{"formula": "B1 lithium chloride (LiCl)", "xc": "DFT (LDA)", "average linear CTE at 300 K [10⁻⁶/K]": 35.77, "Grüneisen parameter at 300 K": 1.797, "isobaric heat capacity Cp at T = 300 K [J/(mol K)]": 47.98, "entropy S at T = 298.15 K [J/(mol K)]": 54.56, "measured": "linear thermal expansion coefficient = 44.7 10⁻⁶/K (NaCl structure, 288 K, X-ray), Grüneisen parameter = 1.639 (rock salt, 300 K), heat capacity = 48.03 J/(mol K) (298.15 K), standard entropy = 59.33 J/(mol K) (298.15 K)"}
{"formula": "YbAuBi", "sg": "P63mc", "xc": "r²SCAN+rVV10", "energy above the convex hull [meV atom⁻¹]": 56, "crystal binding energy relative to isolated atoms [eV/atom]": 3.61, "DOS at EF [per eV per atom]": 0.25, "bare Sommerfeld coefficient [mJ/(mol K²)]": 1.74, "theoretical density [g/cm³]": 12.66, "energy of formation including the spin-orbit interaction [eV/atom]": -0.707}
{"formula": "TiNiSi4", "sg": "#166", "xc": "PET-OMAD-S (machine-learned potential)", "lowest zone-center optical phonon frequency (negative if imaginary) [cm⁻¹]": 164.6, "average linear CTE at 300 K [10⁻⁶/K]": 9.199, "linear thermal expansivity normal to the c-axis at 300 K [10⁻⁶/K]": 12.11, "c-axis coefficient of thermal expansion (CTE) at 300 K [10⁻⁶/K]": 3.389, "Grüneisen parameter at 300 K": 1.549, "isobaric heat capacity Cp at T = 300 K [J/(mol K)]": 128.88}
{"formula": "ScGe", "sg": "Pnma", "xc": "DFT-r2SCAN", "energy above the convex hull [meV atom⁻¹]": 13, "crystal binding energy relative to isolated atoms [eV/atom]": 4.84, "DOS at EF [per eV per atom]": 0.42, "bare Sommerfeld coefficient [mJ/(mol K²)]": 1.96, "theoretical density [g/cm³]": 5.13}